* Hf2Zr2Pd (C2/m): r²SCAN g(EF) 0.91 per eV per atom
* Al1 Cu1 Sc4 Zn2 (R-3m): r²SCAN g(EF) 0.60 per eV per atom
* Mg1 Ni1 Zn2 (I4/mmm): r²SCAN g(EF) 0.25 per eV per atom
* Ni1 Ru1 Zr4 (I422): r²SCAN g(EF) 1.29 per eV per atom